DFT results

Calculations on Ba3ZnU2O9 [P-3m1, trigonal] with r2SCAN+U yield a formation energy of -3.22 eV per atom. With r2SCAN+rVV10, we obtain for a film of LaYO3 (001) (Pnma) on SiC (110) (F-43m) a work of separation of 2.42 J/m², a shortest distance across of 1.66 Å and an interface dipole of -2.28 eV. Calculations on ZrRhGa [P-6m2, hexagonal] with DFT-PBEsol yield a density of states within about 0.2 eV of the Fermi level of 0.751 states/eV per atom, a mean Fermi velocity of 4.418 10⁵ m/s, a shear modulus (Hill average) of 49.37 GPa, a Young's modulus (Hill average) of 134.4 GPa, an energy relative to the P-62m structure of 94.86 meV/atom and a Poisson's ratio (Hill average) of 0.361. With r2SCAN+U+rVV10, we obtain for CsKNiI4 [P2_1/m, monoclinic] an energy above hull of 30 meV/atom, a density of 4.25 g/cm³ and a formation energy with spin-orbit coupling of -1.077 eV/atom. With r2SCAN+rVV10, we obtain for C11H15NO5 [P-1, triclinic] a field gradient Vzz (N) of -10.1 ×10²¹ V/m², a field gradient's asymmetry (N) of 0.08, a quadrupole coupling size (N) of 5.01 MHz and a highest NQR line (N) of 3.86 MHz. With r2SCAN+rVV10, we obtain for Sr4AuSb2 [R-3m, rhombohedral] a nearest neighbours (Sr–Au) of 3.32 Å and a nearest neighbours (Sr–Sb) of 3.32 Å. With DFT-r2SCAN, we obtain for Ag4Si [I-42m, tetragonal] a volume of 18.1 Å³ per atom. With DFT-PBEsol, we obtain for NaSr2InI5Br [P1] an electron effective mass of 0.83 electron masses. With DFT-r2SCAN, we obtain for BaNiRhCu [R3m] a shear modulus of 28.2 GPa, a Young's modulus of 75.4 GPa, a Poisson ratio of 0.34, a density of 7.19 g/cm³, a hydrostatic bulk modulus of 74.2 GPa and a universal anisotropy index of 6.3. With DFT-PBEsol, we obtain for Zn5SSe3Te [R3m] a formation energy of -0.62 eV per atom. Calculations on Ba5SrTe6 [C2/m, monoclinic] (300 K) with r2SCAN+rVV10 yield a median free path (heat carriers) of 33 nm, a median speed (heat carriers) of 1.6 km/s and a median lifetime (heat carriers) of 17 ps. Calculations on holes in the valence band of α-ZnAl2S4 with HSE06 + SOC yield a Seebeck coefficient at 300 K (doping 1e+18 per cm³) of 691 μV/K, a Seebeck coefficient at 300 K (doping 1e+19 per cm³) of 492 μV/K, a Seebeck coefficient at 300 K (doping 1e+20 per cm³) of 295 μV/K and a Seebeck coefficient at 300 K (doping 1e+21 per cm³) of 107 μV/K.